DFT results

Formula & Symmetry & System & Method & Result \\
\hline
intermetallic FeHg2Al3Ga3 & #189 & - & PBEsol & DOS within ~0.2 eV of EF 0.556 states/eV per atom; degree of spin polarisation around EF -16.95 %; max. atomic spin moment ms 0.582 μB \\
(001)-oriented intermetallic SrLaCo surface & #63 & thickness t = 3.9 Å & HSE06 & DOS within ~0.2 eV of EF 0.732 states/eV per atom \\
intermetallic PdIn2 & #140 & +1.6% (100) biaxial strain & PBEsol & DOS within ~0.2 eV of EF 0.384 states/eV per atom; mean in-plane normal stress in the tension-positive convention 1.593 GPa \\
TaB2 & I41/amd & - & r²SCAN & DOS within ~0.2 eV of EF 0.290 states/eV per atom; direction-averaged ωp 8.904 eV; basal-plane Drude plasma energy ħω_p 9.095 eV; intraband plasma frequency ωp (E ∥ c) 8.508 eV; directionally averaged resistivity–mean free path product 6.094 10⁻¹⁶ Ω m²; ρ0λ within the basal plane 5.836 10⁻¹⁶ Ω m² \\
ZrWGeSi3 & #99 & - & PBEsol & DOS within ~0.2 eV of EF 0.289 states/eV per atom; isotropic shear modulus μ (Hill approximation) 132.5 GPa; isotropic Young's modulus in the Voigt–Reuss–Hill (VRH) scheme 315.7 GPa; c11 288.9 GPa; c12 110.8 GPa; c13 100.3 GPa \\
intermetallic RuCo3Ni3 & #160 & - & r²SCAN & DOS within ~0.2 eV of EF 1.123 states/eV per atom; degree of spin polarisation around EF -54.83 %; max. atomic spin moment ms 1.999 μB \\
In4NP2Sb & P-4m2 & - & PBEsol+D3 & DOS within ~0.2 eV of EF 0.115 states/eV per atom \\
intermetallic Sc2HfRh2 & #164 & - & r²SCAN & DOS within ~0.2 eV of EF 0.593 states/eV per atom \\